{"compound": "ErK3O3", "space_group": "C2/m, #12", "method": "r²SCAN", "cell volume V [Å³]": 588.8, "number of formula units Z": 4, "volume per atom [Å³]": 21.03}
{"compound": "NpY2Tl3S6", "space_group": "C2/m, #12", "method": "r2SCAN+rVV10", "unit-cell volume [Å³]": 629.3, "number of atoms in the cell": 24}
{"compound": "Al2WTi3", "space_group": "P4/mmm, #123", "method": "MACE-MPA-0 (machine-learned potential)", "cell volume V (6 atoms) [Å³]": 97.52, "volume per atom [Å³]": 16.25}
{"compound": "Fe3Cr2B4", "space_group": "Immm, #71", "method": "r²SCAN", "volume of the unit cell (18 atoms) [Å³]": 160.2, "volume per atom [Å³]": 8.900}
{"compound": "GaAgPtCd", "space_group": "F-43m, #216", "method": "MACE-MPA-0 (machine-learned potential)", "cell volume (16 atoms) [Å³]": 277.6}
{"compound": "CsCl-type AuEr", "method": "SCAN", "volume of the unit cell [Å³]": 42.92, "number of formula units Z": 1}
{"compound": "Sc3VRu4", "space_group": "P4/mmm", "method": "SevenNet-0 (machine-learned potential)", "cell volume V (Z = 1) [Å³]": 125.2, "volume per atom [Å³]": 15.65}
{"compound": "ZnK4As2", "space_group": "R-3m, #166", "method": "r2SCAN+rVV10", "cell volume V (hexagonal axes) [Å³]": 747.6, "number of atoms in the cell": 21, "volume per atom [Å³]": 35.60}
{"compound": "Zn2KCs3Br8", "space_group": "P-3m1, #164", "method": "r2SCAN+rVV10", "volume of the conventional unit cell [Å³]": 526.8, "number of atoms in the cell": 14}
{"compound": "Cu2Ni4PtCo", "space_group": "P3m1, #156", "method": "GGA-PBEsol", "unit cell volume (16 atoms) [Å³]": 183.6}
{"compound": "bcc Cs", "method": "PET-OMat-S (machine-learned potential)", "cell volume (2 atoms) [Å³]": 229.4, "volume per atom [Å³]": 114.7}
{"compound": "delafossite YCuO2", "space_group": "R-3m", "method": "GGA-PBEsol", "unit cell volume (hexagonal axes, 12 atoms) [Å³]": 180.8}
{"compound": "Zr4V2CN5", "space_group": "P3m1", "method": "GGA-PBEsol", "unit-cell volume (Z = 1) [Å³]": 129.4, "volume per atom [Å³]": 10.79}
{"compound": "Ti2Si", "space_group": "I4/mcm, #140", "method": "PET-OMat-S (machine-learned potential)", "unit cell volume [Å³]": 187.4, "number of formula units Z": 4}
{"compound": "Ga2InAsSb2", "space_group": "I-4m2, #119", "method": "PET-MAD-S 1.6 (machine-learned potential)", "unit cell volume (12 atoms) [Å³]": 344.4, "volume per atom [Å³]": 28.70}
{"compound": "Al3Sc2Ge2", "space_group": "C2/m, #12", "method": "MACE-MPA-0 (machine-learned potential)", "cell volume [Å³]": 250.7, "number of formula units Z": 2}
{"compound": "MoCl3", "space_group": "C2/c, #15", "method": "r2SCAN+rVV10", "unit cell volume [Å³]": 724.5, "number of atoms in the cell": 32}
{"compound": "SnTa6Si", "space_group": "Pm-3, #200", "method": "r²SCAN", "unit-cell volume [Å³]": 140.6, "number of formula units Z": 1}
{"compound": "Ru2V", "space_group": "Pnma, #62", "method": "r²SCAN", "unit cell volume (Z = 4) [Å³]": 161.4}
{"compound": "VNbN2", "space_group": "P4/mmm, #123", "method": "SevenNet-l3i5 (machine-learned potential)", "volume of the unit cell (4 atoms) [Å³]": 40.25}
{"compound": "Ti2NbN4", "space_group": "Cmmm", "method": "GGA-PBEsol", "unit-cell volume [Å³]": 149.7, "number of formula units Z": 2, "volume per atom [Å³]": 10.69}
{"compound": "B2NP", "space_group": "P-6m2, #187", "method": "rev-vdW-DF2", "cell volume V (Z = 1) [Å³]": 48.74}
{"compound": "InBa2SbO6", "space_group": "P4/mmm, #123", "method": "r2SCAN-L", "cell volume V [Å³]": 145.6, "number of formula units Z": 1}
{"compound": "AlGaIn2P4", "space_group": "R3m, #160", "method": "GGA-PBE", "cell volume (hexagonal axes) [Å³]": 565.4, "number of atoms in the cell": 24}
{"compound": "Al2CuPd2Y3Mg", "space_group": "Amm2, #38", "method": "r²SCAN", "conventional cell volume (18 atoms) [Å³]": 362.9}
{"compound": "PdTaGe", "space_group": "P-62m, #189", "method": "PET-OMat-S (machine-learned potential)", "unit cell volume [Å³]": 144.8, "number of formula units Z": 3}
{"compound": "Mo4Cr3AlNb8", "space_group": "Pm-3m, #221", "method": "r²SCAN", "unit cell volume (16 atoms) [Å³]": 256.2, "volume per atom [Å³]": 16.02}
{"compound": "CaCoTeO5", "space_group": "C2/c", "method": "PET-OMat-S (machine-learned potential)", "unit cell volume (Z = 4) [Å³]": 433.5}
{"compound": "IrPt3Si4", "space_group": "Cm, #8", "method": "PET-OMat-S (machine-learned potential)", "unit-cell volume [Å³]": 482.0, "number of atoms in the cell": 32}
{"compound": "Ga6Zn4O12S", "space_group": "I-43m, #217", "method": "r²SCAN", "unit-cell volume [Å³]": 646.8, "number of formula units Z": 2}
{"compound": "SrSb", "space_group": "P63/mmc, #194", "method": "BLYP", "cell volume (4 atoms) [Å³]": 159.6, "volume per atom [Å³]": 39.89}
{"compound": "BaZr(PO4)2", "space_group": "P-3m1", "method": "r²SCAN", "cell volume V [Å³]": 181.8, "number of formula units Z": 1, "volume per atom [Å³]": 15.15}